Computed values

In experiments on SiO2 (amorphous), the electron mass is 0.5 m_e (film, tunnelling effective mass, thermally grown thin oxide, Fowler-Nordheim tunnelling). beta-tridymite silica [P6_3/mmc, No. 194] (under +1.2% shear between [1-100] and [0001]) was studied in BLYP, where its average electron effective mass equals 0.61 m_e.
Within HISS, C4H8N2S2 [C2/c, No. 15] is found to have an average electron effective mass of 1.02 m_e.
AgZn2GaS4 [Aem2, No. 39] was studied in r2SCAN, where its average electron effective mass equals 0.18 m_e.
Within HISS, carbon disulfide [Pbcn, No. 60] (pressurized to 0.5 GPa) (remark: doubtful) is found to have an average electron effective mass of 1.23 m_e.
Within r²SCAN+U, Ba2Co2PaO6 [R-3m, No. 166] is found to have an average electron effective mass of 7.60 m_e.
InSiSe3 [P-31m, No. 162] was studied in r²SCAN+rVV10, where its average electron effective mass equals 0.16 m_e.
Within BLYP, In2H2I3Br [Fmm2, No. 42] is found to have an average electron effective mass of 0.28 m_e.
Within r2SCAN, calcium hafnate [R-3, No. 148] is found to have an average electron effective mass of 0.65 m_e.
Within r²SCAN+U+rVV10, KMnSnCl5 [C2/c] is found to have an average electron effective mass of 3.10 m_e.
Within sX-LDA, Ba2LuBiO6 [C2/m] is found to have an average electron effective mass of 0.35 m_e.
Within r²SCAN+rVV10, C14H16F2O2 [P-1, No. 2] is found to have an average electron effective mass of 5.30 m_e.
beryllium perrhenate [P-3m1, No. 164] was studied in r²SCAN+rVV10, where its average electron effective mass equals 4.10 m_e.
Cu3Mo2O10 [P2_1/c, No. 14] was studied in r2SCAN, where its average electron effective mass equals 2.90 m_e.
Within r²SCAN+rVV10, CsKSnSe2S [C2/m] is found to have an average electron effective mass of 0.58 m_e.
Y3Si2N3O4 [I-4m2, No. 119] was studied in r2SCAN, where its average electron effective mass equals 0.45 m_e.
Within r²SCAN+U, CrSbPoO6 [P-31c, No. 163] is found to have an average electron effective mass of 0.66 m_e.
Within r²SCAN+U, Fe5Ti3O12 [P1, No. 1] is found to have an average electron effective mass of 16.00 m_e.
Within r²SCAN+rVV10, K4CuP2S8 [P-1, No. 2] is found to have an average electron effective mass of 23.00 m_e.
Within BEEF-vdW, Mg2Al2CdS6 [C2/m, No. 12] is found to have an average electron effective mass of 0.39 m_e.
Pb2ZnS2Se [Cmc2_1, No. 36] was studied in WC, where its average electron effective mass equals 0.37 m_e.
Within optB88-vdW, CsB3S5 [P1, No. 1] (+3% [100] uniaxial strain) is found to have an average electron effective mass of 1.26 m_e.
Within optB88-vdW, an atomically thin sheet of CaTlSCl [R3m, No. 160] (number of layers: 1) is found to have an average electron effective mass of 1.01 m_e.
Within EV93, ZrSn2S6 [P-31m] (P-31m order with 33% unlike pairs) is found to have an average electron effective mass of 0.56 m_e.
Ti3GeO8 [C222, No. 21] was studied in r2SCAN, where its average electron effective mass equals 1.10 m_e.